First-principles data

| Crystal | Symmetry | Theory | Remark | Formation energy per atom [eV atom⁻¹] |
|---|---|---|---|---|
| In2BN2P | Imm2 | LAK | doubtful: it includes the strain energy of another functional's geometry | -0.23 |